Calculated properties

Calculations on BaCu2O4 [P4/mnc] with HSE06 hybrid DFT yield a theoretical energy gap of 2.9 eV.
Calculations on the (10-1) surface of Bi3NbO7 [P-1] with r2SCAN meta-GGA (remark: perhaps lowered by a distortion) yield an E$_{surf}$ of 0.6 J/m^2.
With r2SCAN+rVV10 shifted to the HSE06 gap, we obtain for Sr$_5$As$_2$OSe [Cmc2$_1$] a theoretical absorption edge offset above E$_g$ of 0.11 eV, a direct optical absorption onset E$_{onset}$ at 10 μm⁻¹ of 2.61 eV, an absorption coefficient at 589 nm from direct transitions of 5.2 per μm and a theoretical maximum power conversion efficiency of a 0.5 μm thick solar cell from direct absorption of 26.1 %.
Calculations on the intermetallic Ti$_6$ZnBi (1 1 0) surface [Pm-3] (outermost layer 2 Ti, subsurface 2 Ti and 2 Ti) with r2SCAN meta-GGA yield a workfunction of 3.4 eV.